compound  space group  theory  result
tetragonal GaAu7Ba2  P-4m2  r²SCAN  electrons per atom (filled shells, Ba 5p) 6.0; band centre from the Fermi level (filled shells, Ba 5p) -13.69 eV; electrons per atom (filled shells, Au 5d) 9.8; band centre from the Fermi level (filled shells, Au 5d) -4.29 eV; electrons per atom (filled shells, Ga 4s) 1.6; band centre from the Fermi level (filled shells, Ga 4s) -5.85 eV
tetragonal TiYSb  I4/mmm  r²SCAN  electrons per atom (filled shells, Y 4d) 2.3; band centre from the Fermi level (filled shells, Y 4d) -1.97 eV; electrons per atom (filled shells, Ti 3d) 2.9; band centre from the Fermi level (filled shells, Ti 3d) -1.15 eV; electrons per atom (filled shells, Sb 5s) 1.5; band centre from the Fermi level (filled shells, Sb 5s) -10.01 eV
orthorhombic Rh8Ca3B6  Fmmm  r²SCAN  electrons per atom (filled shells, Rh 4d) 8.3; band centre from the Fermi level (filled shells, Rh 4d) -3.20 eV; electrons per atom (filled shells, B 2p) 2.4; band centre from the Fermi level (filled shells, B 2p) -4.06 eV
tetragonal SnMnZnO4  P4122  r2SCAN+U  electrons per atom (filled shells, Sn 5p) 0.9; band centre from the valence band top (filled shells, Sn 5p) -4.68 eV; electrons per atom (filled shells, O 2p) 5.2; band centre from the valence band top (filled shells, O 2p) -3.24 eV
tetragonal SnNaSbBr6  P42nm  r2SCAN+rVV10  electrons per atom (filled shells, Sn 5s) 1.9; band centre from the valence band top (filled shells, Sn 5s) -5.27 eV; electrons per atom (filled shells, Sn 5p) 1.4; electrons per atom (filled shells, Sb 5s) 2.0; band centre from the valence band top (filled shells, Sb 5s) -8.23 eV; electrons per atom (filled shells, Sb 5p) 2.1
orthorhombic PbCu2Se2O6Br2  Cmcm  r2SCAN+U  electrons per atom (filled shells, Se 4p) 2.1; band centre from the valence band top (filled shells, Se 4p) -5.51 eV; electrons per atom (filled shells, Br 4p) 5.5; band centre from the valence band top (filled shells, Br 4p) -1.09 eV; electrons per atom (filled shells, O 2p) 4.9; band centre from the valence band top (filled shells, O 2p) -3.62 eV
tetragonal Pd2SeBr2  I41/amd  r2SCAN+rVV10  electrons per atom (filled shells, Pd 4d) 9.0; band centre from the valence band top (filled shells, Pd 4d) -2.08 eV; electrons per atom (filled shells, Se 4p) 4.3; band centre from the valence band top (filled shells, Se 4p) -3.23 eV; electrons per atom (filled shells, Br 4p) 5.3; band centre from the valence band top (filled shells, Br 4p) -2.85 eV
monoclinic C10H18BaN2O18  C2/m  r2SCAN+rVV10  electrons per atom (filled shells, Ba 5p) 6.0; band centre from the valence band top (filled shells, Ba 5p) -10.11 eV; electrons per atom (filled shells, C 2p) 2.1; band centre from the valence band top (filled shells, C 2p) -5.95 eV; electrons per atom (filled shells, O 2p) 4.7; band centre from the valence band top (filled shells, O 2p) -3.51 eV
monoclinic AlAuLa4  P21/m  r²SCAN  electrons per atom (filled shells, Al 3p) 2.0; band centre from the Fermi level (filled shells, Al 3p) -1.32 eV
GdCCl  C2/m  r2SCAN+rVV10  electrons per atom (filled shells, Gd 5d) 1.7; band centre from the Fermi level (filled shells, Gd 5d) -4.16 eV; electrons per atom (filled shells, Gd 4f) 7.1; band centre from the Fermi level (filled shells, Gd 4f) -5.44 eV; electrons per atom (filled shells, C 2p) 3.1; electrons per atom (filled shells, Cl 3p) 5.4
rhombohedral PtPdTe3  R-3  r2SCAN+rVV10  electrons per atom (filled shells, Pd 4d) 9.2; band centre from the Fermi level (filled shells, Pd 4d) -3.49 eV; electrons per atom (filled shells, Pt 5d) 8.9; band centre from the Fermi level (filled shells, Pt 5d) -4.05 eV; electrons per atom (filled shells, Te 5s) 1.9; band centre from the Fermi level (filled shells, Te 5s) -11.83 eV
trigonal InZnAg  P3m1  r²SCAN  electrons per atom (filled shells, Ag 4d) 9.8; band centre from the Fermi level (filled shells, Ag 4d) -5.14 eV; electrons per atom (filled shells, Zn 3d) 10; band centre from the Fermi level (filled shells, Zn 3d) -7.60 eV; electrons per atom (filled shells, In 5s) 1.3; band centre from the Fermi level (filled shells, In 5s) -5.27 eV